{"compound": "Pt₆TiHg", "space_group": "P4/mmm", "method": "GGA-PBEsol", "unit-cell volume (8 atoms) [Å³]": 123.3}
{"compound": "SnZrCa₂P₂N₂", "space_group": "P2/m", "method": "r²SCAN", "unit-cell volume [Å³]": 144.3, "number of formula units Z": 1}
{"compound": "CsCl-type AuSc", "method": "GGA-PBEsol", "conventional cell volume [Å³]": 37.69, "number of formula units Z": 1}
{"compound": "LiZn2BS4", "space_group": "Pmc21", "method": "HSE", "volume of the conventional unit cell (Z = 4) [Å³]": 558.1}
{"compound": "RbAgBi2O4", "space_group": "C2/m", "method": "r²SCAN", "conventional cell volume (Z = 2) [Å³]": 338.2}
{"compound": "Ga₂BeTe₄", "space_group": "I4̄", "method": "r²SCAN+rVV10", "unit cell volume (Z = 2) [Å³]": 396.3, "volume per atom [Å³]": 28.31}
{"compound": "VNbNa₂S₄", "space_group": "P6̄m2", "method": "LDA", "cell volume V (Z = 1) [Å³]": 131.1}
{"compound": "α-ferric oxyhydroxide", "method": "r²SCAN+rVV10", "volume of the unit cell (Z = 4) [Å³]": 136.6}
{"compound": "Sn₄Ni₃", "space_group": "C2/m", "method": "BEEF-vdW", "unit cell volume [Å³]": 262.1, "number of formula units Z": 2}
{"compound": "InBa₂LiS₄", "space_group": "Ama2", "method": "r²SCAN+rVV10", "cell volume V (Z = 4) [Å³]": 827.5, "volume per atom [Å³]": 25.86}
{"compound": "Bi2SiSe5", "space_group": "R-3m", "method": "r²SCAN+rVV10", "unit cell volume (hexagonal axes) [Å³]": 669.8, "number of formula units Z": 3}
{"compound": "Ta5Ga2P", "space_group": "I4/mcm", "method": "r²SCAN", "conventional cell volume (Z = 4) [Å³]": 513.6, "volume per atom [Å³]": 16.05}
{"compound": "ZrPd2In", "space_group": "Fm-3m", "method": "HISS", "unit cell volume (Z = 4) [Å³]": 283.1}
{"compound": "rock-salt europium(II) selenide", "method": "r²SCAN+rVV10", "conventional cell volume (Z = 4) [Å³]": 224.6}
{"compound": "VTiN", "space_group": "P4/nmm", "method": "r²SCAN", "unit cell volume [Å³]": 65.88, "number of formula units Z": 2}
{"compound": "Cd₅FeY", "space_group": "P4/mmm", "method": "GGA-PBEsol", "remark": "not the ground state", "unit cell volume [Å³]": 150.1, "number of formula units Z": 1}
{"compound": "Sr2AgAu3Al6", "space_group": "P-6m2", "method": "r²SCAN", "cell volume V [Å³]": 239.7, "number of atoms in the cell": 12}
{"compound": "C₂Cl₁₆Si₆", "space_group": "P1̄", "method": "HSE06+D3(BJ)", "volume of the conventional unit cell (Z = 1) [Å³]": 581.3}
{"compound": "Ni₅Li₃O₁₀", "space_group": "P1", "method": "r²SCAN+U", "volume of the unit cell [Å³]": 165.4, "number of atoms in the cell": 18}
{"compound": "Be₂Ru", "space_group": "Fd3̄m", "method": "r²SCAN", "unit cell volume (24 atoms) [Å³]": 228.0, "volume per atom [Å³]": 9.500}
{"compound": "Na2MoO2S2", "space_group": "C2/c", "method": "HSE", "cell volume V [Å³]": 609.1, "number of formula units Z": 4}
{"compound": "Ba₆Te₅S", "space_group": "C2/m", "method": "r²SCAN+rVV10", "unit cell volume [Å³]": 991.4, "number of formula units Z": 2}
{"compound": "Y4CGa2", "space_group": "I4/mmm", "method": "HSE", "conventional cell volume (Z = 2) [Å³]": 337.2}
{"compound": "Al₅In₂As₄P₃", "space_group": "R3m", "method": "HSE", "conventional cell volume (hexagonal axes) [Å³]": 980.1, "number of formula units Z": 3}